Computed values

Within DFT-r2SCAN, Sr2MgSnS5 [Cmc21] is found to have a Pugh's ratio B/G of 1.86, a longitudinal acoustic velocity of 4.51 km s⁻¹, a transverse sound velocity of 2.53 km s⁻¹, a mean sound velocity v_m of 2.81 km s⁻¹, a Debye characteristic temperature of 290 K and a minimal lattice thermal conductivity (k_min) of 0.64 W/(m K).
Within DFT-r2SCAN, Bi1 Cu1 O8 P2 [P2_1/m] is found to have a magnetization M of 0.00 μB per atom.
Pd6 Sb1 Zn1 [P4/mmm] was studied in DFT-r2SCAN, where its electron occupation of the 4d subshell per palladium atom equals 9.4, its band center ε_4d − E_F of occupied Pd states equals -2.63 eV, its electron occupation of the 3d subshell per zinc atom equals 10, its band center ε_3d − E_F of occupied Zn states equals -6.84 eV, its electron occupation of the 5s subshell per antimony atom equals 1.6 and its band center ε_5s − E_F of occupied Sb states equals -9.56 eV.
Cs4 K1 Rb3 Te4 [P-43m] was studied in DFT-PBEsol, where its average electronic part of the relative permittivity equals 3.596, its static refractive index n(0) averaged over directions equals 1.896 and its optical anisotropy Δn (n_e − n_o) equals 0.000.
InSiSe3 [P-31m] was studied in GW (G0W0 from r²SCAN), where its computed E_g (direct) equals 2.30 eV, its quasiparticle weight at the valence band maximum equals 0.77, its quasiparticle weight at the conduction band minimum equals 0.80, its computed band gap in the presence of spin-orbit coupling equals 1.86 eV and its computed direct gap E_g,dir with spin-orbit coupling included equals 2.19 eV.
Cu2 Ge1 S4 Zn1 [Ama2] (+1.5% biaxial strain in the (100) plane) was studied in DFT-r2SCAN, where its longest S–X distance (X = first-shell neighbor) equals 2.521 angstrom and its lattice strain perpendicular to the (100) planes equals -1.561 %.
Ag1 F6 Ni1 Y1 [P-31c] was studied in r²SCAN+U, where its computed E_g (direct) equals 3.30 eV.
Br6 Ce1 Cs1 Hg1 [P312] was studied in r²SCAN+rVV10, where its abs(C_Q) for Br equals 109 MHz and its position of the highest-frequency peak in the bromine NQR spectrum equals 58.4 MHz.